Simulation summary

Within PBEsol, GeSi3 (Cm) is found to have a unit-cell volume of 498.5 Å³ and a number of atoms in the cell of 24.
Within PBEsol, tetragonal ZrNbFe$_{2}$ (P4/mmm) is found to have a cell volume V (Z = 1) of 58.42 Å³.
hexagonal BiTaSe$_{2}$ (P-6m2) was studied in r²SCAN+rVV10, where its unit-cell volume equals 95.64 Å³, its number of formula units Z equals 1 and its volume per atom equals 23.91 Å³.
Within r²SCAN+rVV10, tetragonal Sr$_{3}$In$_{8}$Pb$_{2}$Te$_{3}$ (P4/mmm) is found to have a unit-cell volume of 501.3 Å³ and a number of atoms in the cell of 16.